rhombohedral Sr6Ca2N4Se (R3m, #160)
functional: r²SCAN+D3(BJ)-ATM
mixing enthalpy with respect to F-43m Ca8N4Se and F-43m Sr8N4Se: -1.563 meV/atom